First-principles data

| formula | space group | system | functional | thermopower S with 1e+18 carriers/cm³ at 900 K [μV K⁻¹] | thermopower S with 1e+19 carriers/cm³ at 900 K [μV K⁻¹] | thermopower S with 1e+20 carriers/cm³ at 900 K [μV K⁻¹] | thermopower S with 1e+21 carriers/cm³ at 900 K [μV K⁻¹] |
|---|---|---|---|---|---|---|---|
| Sr2Bi2O5 | Pnma | holes | HSE06+SOC | 751 | 553 | 355 | 167 |